r2SCAN+U gives orthorhombic Ca1 Cu7 F32 Sr8 (Immm, orthorhombic) a cell volume (Z = 2) of 1376 Å³. HSE06 gives tetragonal Mo1 O6 Sc2 (P4_2/mnm, tetragonal) a cell volume (Z = 2) of 208.6 Å³. r2SCAN predicts that monoclinic Ca1 Mo4 O16 U1 (P2/c, monoclinic) has a cell volume of 630.1 Å³ and a number of atoms in the cell of 44. r2SCAN gives hexagonal Al1 N1 Ta1 Ti1 (P-6m2, hexagonal) a cell volume of 107.4 Å³, a number of atoms in the cell of 8 and a volume per atom of 13.43 Å³. PBEsol+D3(BJ) gives rhombohedral caesium magnesium bromide (CsMgBr3) (R-3m, rhombohedral) a cell volume (hexagonal axes) of 1337 Å³, a number of formula units Z of 9 and a volume per atom of 29.71 Å³. rev-vdW-DF2 gives Sn2CGe (P3m1) a cell volume (Z = 2) of 167.7 Å³. r2SCAN predicts that monoclinic As2 C2 Th3 Y1 (C2, monoclinic) has a cell volume of 679.0 Å³ and a number of atoms in the cell of 32. optB88-vdW predicts that monoclinic Ni3 Sb2 Sn2 (C2/m, monoclinic) has a cell volume (14 atoms) of 268.7 Å³ and a volume per atom of 19.19 Å³. r2SCAN predicts that Cd5ZnSe5Te (P3) has a cell volume (12 atoms) of 344.9 Å³. PET-OMat-S (machine-learned potential) predicts that rhombohedral ordered In0.5Ga0.5N (R3m, rhombohedral) has a cell volume (hexagonal axes) of 166.9 Å³, a number of atoms in the cell of 12 and a volume per atom of 13.91 Å³. PBEsol+D3 gives Na2CdO2 (I4/mmm) a cell volume of 148.2 Å³, a number of formula units Z of 2 and a volume per atom of 14.82 Å³. HSE06 predicts that monoclinic Cu2SiS3 has a cell volume of 427.8 Å³ and a number of formula units Z of 4. LDA gives RbNaHfF6 (P-1) a cell volume (18 atoms) of 240.5 Å³ and a volume per atom of 13.36 Å³. SevenNet-0 (machine-learned potential) predicts that cubic metallic rhodium (Rh) (Fm-3m, cubic) has a cell volume (4 atoms) of 57.03 Å³. HSE06 predicts that tetragonal Cu4 Ir1 Pt5 (P4/mmm, tetragonal) has a cell volume of 138.1 Å³, a number of atoms in the cell of 10 and a volume per atom of 13.81 Å³. r2SCAN+rVV10 gives RbSiHSe3 (C2/m) a cell volume (24 atoms) of 605.3 Å³ and a volume per atom of 25.22 Å³.